crystal	symmetry	system	functional	remark	result
Y5PS4	No. 87	-	DFT-r2SCAN	-	colour CIELAB (L*) 78; colour CIELAB (a*) 9; colour CIELAB (b*) 76; colour CIELAB (C*) 76
Sn2Pb2SeTe3	R3m	-	r2SCAN+rVV10+SOC	doubtful: it includes the strain energy of another functional's geometry	formation energy -0.37 eV/atom
Sr2SnO2S2	C2/m	-	DFT-r2SCAN	without LO-TO splitting	highest zone-center phonon frequency 609 cm-1
K2BaSnI6 (potassium barium tin iodide)	No. 146	substitutional calcium on the potassium site (site 1 of 2), 1-in-6 replacement	DFT-HSE06	doubtful	calculated widest gap near the Fermi level 1.793 eV
La2MnO2Se2	No. 115	-	DFT-r2SCAN	-	quadrupole coupling size (Mn) 2.51 MHz; highest NQR line (Mn) 0.754 MHz; field gradient Vzz (Se) 9.66 ×10²¹ V/m²; field gradient's asymmetry (Se) 0.81
intermetallic BaAgAl	No. 129	-	DFT-HSE06	-	lowest optical phonon at the zone centre (negative if imaginary) 33.16 cm⁻¹
spinel Y2MgSe4	-	-	r2SCAN+rVV10	-	elastic constant (C11) 76.7 GPa; elastic constant (C12) 48.7 GPa; elastic constant (C44) 27.0 GPa
rhombohedral Fe2O3(10-11)/rock-salt SrPo(100) heterojunction	-	-	r2SCAN+rVV10 with HSE06 band edges	-	valence offset (film less substrate) -2.70 eV; conduction offset (film less substrate) -0.75 eV
monoclinic hafnium(IV) oxide	No. 14	substitutional tantalum on the hafnium site complexed with substitutional lanthanum on the hafnium site	DFT-HSE06	-	transition level above valence band (+1/0) 0.59 eV; transition level below conduction band (+1/0) 5.10 eV; transition level above valence band (0/-1) 4.75 eV; transition level below conduction band (0/-1) 0.93 eV; transition level above valence band (-1/-2) 5.37 eV; transition level below conduction band (-1/-2) 0.32 eV
Fr2HgF5 (francium mercury fluoride)	No. 123	-	DFT-r2SCAN	-	distance to the next valence band of its spin 0.50 eV
BaBiBS4	P-1	Zn substituting for B, 1 in 6	DFT-PBEsol	-	substitution energy 1.53 eV
ZrTiSe4 (zirconium titanium selenide)	No. 10	substitutional vanadium on the zirconium site, 1-in-4 replacement	rVV10	-	density of states within about 0.4 eV of the Fermi level 0.360 states/eV per atom; spin polarisation near the Fermi level 35.75 %; net spin moment of the cell 1.401 μB; largest spin moment on one atom 1.274 μB
amorphous (In2O3)0.571(Ga2O3)0.333(SnO2)0.095	-	-	r2SCAN+rVV10	a learned potential made the glass	mean Born charge (Ga) 2.97 e; mean Born charge (In) 3.30 e; mean Born charge (O) -2.11 e; mean Born charge (Sn) 3.98 e
intermetallic MgPd3Co2	No. 164	-	DFT-HSE06	doubtful: the cell is unstable against strain in DFT	elastic constant C44 49.53 GPa; Poisson's ratio (Hill average) 0.307; longitudinal speed of sound in a polycrystal 4.915 km/s; transverse speed of sound in a polycrystal 2.592 km/s; elastic Debye temperature 354.3 K
intermetallic HfRhZn11	No. 12	-	DFT-r2SCAN	-	volume 14.6 Å³/atom
P21/c La2SiO5(100) on C2/c BiVO4(010)	-	-	r2SCAN+rVV10	-	work of separation 1.01 J/m²; shortest distance across 2.21 Å; interface dipole -1.86 eV
VS2 (vanadium(IV) sulfide)	No. 205	spin arrangement: tetrahedral	LDA+U	-	calculated smallest direct gap 1.020 eV
intermetallic CuAgZn2(102)	No. 123	Zn termination above CuAg	DFT-r2SCAN	-	tensile surface stress averaged over directions 2.5 N/m
D019 ZrNi3	-	neutral nickel-site vacancy, in the nickel-rich limit	DFT-r2SCAN	-	unrelaxed formation energy 1.75 eV; change of net moment 0.0 μB
Ba3CaTi2O8 (barium calcium titanium oxide)	No. 164	-	DFT-r2SCAN	-	energy above hull 9 meV/atom; cohesive energy 6.19 eV/atom; density 4.80 g/cm³
Fe3B7O14	No. 9	-	r2SCAN+U	-	mean Bader charge (Fe) 1.65 e; mean Bader charge (B) 2.44 e; mean Bader charge (O) -1.57 e
Hf8C2N3	No. 12	-	DFT-r2SCAN	-	shear modulus 112 GPa; Young's modulus 283 GPa
Sr6YMn0.5Sc0.5(BO3)6	No. 2	random mixed crystal	r2SCAN+U	-	mean nearest neighbour distances (Mn–O) 2.04 Å; mean nearest neighbour distances (Sc–O) 2.09 Å
intermetallic YTiAl4	No. 216	constrained to the YScAl4 lattice	N12	-	density of states within about 0.2 eV of the Fermi level 0.549 states/eV per atom